First-principles data

VMo2PtSe8 [P2/m, #10]
functional: PBEsol+DMFT
coefficient of the T-linear term in the electronic heat capacity: 42.76 mJ/(mol K²)

glassy Mg-Hf-Zr-O (cation ratio Mg:Hf:Zr = 45:31:24)
functional: r2SCAN+rVV10
remark: a learned potential made the glass
vibrational entropy at 300 K: 2.23 k_B per atom
zero-point energy (ZPE): 69.2 meV atom⁻¹

CaRu4As12 [Im-3]
functional: r2SCAN meta-GGA
formation energy relative to the convex hull: 23 meV atom⁻¹
cohesive energy: 4.08 eV atom⁻¹
electronic density of states at the Fermi level N(EF): 0.32 per eV per atom
bare Sommerfeld coefficient: 12.6 mJ/(mol K²)
ρ_calc: 7.18 g/cm³

Sc3MnAl3Si2 [P-62m, #189]
functional: r2SCAN meta-GGA
formation energy relative to the convex hull: 0.0 meV atom⁻¹
cohesive energy: 4.58 eV atom⁻¹
electronic density of states at the Fermi level N(EF): 0.46 per eV per atom
bare Sommerfeld coefficient: 9.72 mJ/(mol K²)
ρ_calc: 3.54 g/cm³

glassy Hf-Nb-Si-O (cation ratio Hf:Nb:Si = 68:17:15)
functional: r2SCAN+rVV10
remark: a learned potential made the glass
vibrational entropy at 300 K: 2.31 k_B per atom
zero-point energy (ZPE): 73.8 meV atom⁻¹

ScHf4TaGe4 [P4/m, #83]
functional: r2SCAN meta-GGA
formation energy relative to the convex hull: 39 meV atom⁻¹
cohesive energy: 6.01 eV atom⁻¹
electronic density of states at the Fermi level N(EF): 0.58 per eV per atom
bare Sommerfeld coefficient: 13.7 mJ/(mol K²)
ρ_calc: 11.08 g/cm³
formation energy per atom including spin-orbit coupling: -0.722 eV atom⁻¹

MoHfFeAl [P4mm, #99]
functional: PBEsol+DMFT
coefficient of the T-linear term in the electronic heat capacity: 29.404 mJ/(mol K²)

YTi3B8 [P6/mmm, #191]
functional: r2SCAN meta-GGA
orientation-averaged linear thermal expansion coefficient αL(300 K): 5.469 ppm/K
Gruneisen gamma at room temperature: 1.341
heat capacity Cp at room temperature: 189.8 J/(mol K)
standard entropy at 298.15 K: 131.4 J/(mol K)

CaLaZn4 [F-43m, #216]
functional: r2SCAN meta-GGA
formation energy relative to the convex hull: 52 meV atom⁻¹
cohesive energy: 2.29 eV atom⁻¹
electronic density of states at the Fermi level N(EF): 0.43 per eV per atom
bare Sommerfeld coefficient: 6.12 mJ/(mol K²)
ρ_calc: 6.00 g/cm³

Na5Ce3S8 [R-3m, #166]
functional: r2SCAN meta-GGA
formation energy relative to the convex hull: 13 meV atom⁻¹
cohesive energy: 4.42 eV atom⁻¹
electronic density of states at the Fermi level N(EF): 0.88 per eV per atom
bare Sommerfeld coefficient: 33.0 mJ/(mol K²)
ρ_calc: 3.47 g/cm³

RbAl(NH2)4 [P4/n, #85]
functional: r2SCAN+rVV10
constant-volume heat capacity at 50 K: 41 J/(mol K)
constant-volume heat capacity at 100 K: 78 J/(mol K)
constant-volume heat capacity at 200 K: 134 J/(mol K)
constant-volume heat capacity at 298 K: 176 J/(mol K)
constant-volume heat capacity at 600 K: 238 J/(mol K)
constant-volume heat capacity at 1000 K: 273 J/(mol K)

Ni4Zn3 [R-3, #148]
functional: r2SCAN meta-GGA
formation energy relative to the convex hull: 24 meV atom⁻¹
cohesive energy: 3.48 eV atom⁻¹
electronic density of states at the Fermi level N(EF): 0.61 per eV per atom
bare Sommerfeld coefficient: 10.01 mJ/(mol K²)
ρ_calc: 8.98 g/cm³

Sr5Zn2Bi [I4/mcm, #140]
functional: r2SCAN meta-GGA
formation energy relative to the convex hull: 24 meV atom⁻¹
cohesive energy: 2.21 eV atom⁻¹
electronic density of states at the Fermi level N(EF): 0.71 per eV per atom
bare Sommerfeld coefficient: 13.44 mJ/(mol K²)
ρ_calc: 4.45 g/cm³
formation energy per atom including spin-orbit coupling: -0.429 eV atom⁻¹

Sc4Ga3Si [Pmm2]
functional: r2SCAN meta-GGA
formation energy relative to the convex hull: 4 meV atom⁻¹
cohesive energy: 4.39 eV atom⁻¹
electronic density of states at the Fermi level N(EF): 0.71 per eV per atom
bare Sommerfeld coefficient: 13.44 mJ/(mol K²)
ρ_calc: 4.45 g/cm³

β-MoGe2 [I4/mmm, #139]
functional: PBEsol+DMFT
coefficient of the T-linear term in the electronic heat capacity: 1.314 mJ/(mol K²)

Bi2CuO4 [P4/ncc]
functional: r2SCAN meta-GGA
constant-volume heat capacity at 50 K: 36.4 J/(mol K)
constant-volume heat capacity at 100 K: 72.8 J/(mol K)
constant-volume heat capacity at 200 K: 121.1 J/(mol K)
constant-volume heat capacity at 298 K: 144.9 J/(mol K)
constant-volume heat capacity at 600 K: 165.9 J/(mol K)
constant-volume heat capacity at 1000 K: 171.5 J/(mol K)

Ba2SnSe3F2 [Pnma]
functional: r2SCAN+rVV10
S_vib at 50 K: 43.2 J/(mol K)
S_vib at 100 K: 117.6 J/(mol K)
S_vib at 200 K: 229.6 J/(mol K)
S_vib at 298 K: 303.2 J/(mol K)
S_vib at 600 K: 439.2 J/(mol K)
S_vib at 1000 K: 540.0 J/(mol K)

Ba2YBi2 [Ibam, #72]
functional: r2SCAN+rVV10
formation energy relative to the convex hull: 107 meV atom⁻¹
cohesive energy: 3.78 eV atom⁻¹
electronic density of states at the Fermi level N(EF): 0.39 per eV per atom
bare Sommerfeld coefficient: 4.65 mJ/(mol K²)
ρ_calc: 6.09 g/cm³
formation energy per atom including spin-orbit coupling: -0.985 eV atom⁻¹

MoWGe4 [Cmmm, #65]
functional: PBEsol+DMFT
coefficient of the T-linear term in the electronic heat capacity: 3.126 mJ/(mol K²)

HfZrAuIn [P4mm]
functional: r2SCAN meta-GGA
formation energy relative to the convex hull: 84 meV atom⁻¹
cohesive energy: 4.90 eV atom⁻¹
electronic density of states at the Fermi level N(EF): 0.67 per eV per atom
bare Sommerfeld coefficient: 6.32 mJ/(mol K²)
ρ_calc: 11.81 g/cm³
formation energy per atom including spin-orbit coupling: -0.448 eV atom⁻¹

Ti3WFe2 [P4/mmm, #123]
functional: PBEsol+DMFT
coefficient of the T-linear term in the electronic heat capacity: 10.698 mJ/(mol K²)

Y8P3Te4S [R-3m, #166]
functional: r2SCAN+rVV10
formation energy relative to the convex hull: 14 meV atom⁻¹
cohesive energy: 5.52 eV atom⁻¹
electronic density of states at the Fermi level N(EF): 0.32 per eV per atom
bare Sommerfeld coefficient: 12.2 mJ/(mol K²)
ρ_calc: 5.49 g/cm³
formation energy per atom including spin-orbit coupling: -1.856 eV atom⁻¹

YZn12 [I4/mmm, #139], element: Y
functional: a learned potential, harmonic, on a structure that the potential relaxed and DFT didn't
first phononic band gap edge ratio from a machine-learned interatomic potential (upper/lower, 1 when there is no gap): 1
ZPE (MLIP): 24.8 meV atom⁻¹
vibrational contribution to the entropy at T = 298 K (ML potential): 499 J/(mol K)
Y phonon band center (MLIP): 137 cm^-1
MLIP-predicted per-axis RMS thermal displacement of Y atoms at 298 K: 0.077 Å

L12 Ni3Ge
functional: first-order quasi-harmonic phonons in HSE06 (with r2SCAN's k-mesh correction)
HSE06 direction-averaged linear CTE at room temperature: 13.05 ppm/K
average linear CTE (300–1000 K, HSE06): 13.8 ppm/K
thermodynamic Grüneisen parameter at room temperature calculated with the HSE06 hybrid functional: 2.30
isochoric temperature derivative of pressure at room temperature from the HSE06 hybrid functional: 8.06 MPa/K
HSE06-calculated bulk modulus in the Reuss approximation at room temperature: 198.9 GPa
Cp(300 K) from HSE06: 96.0 J/(mol K)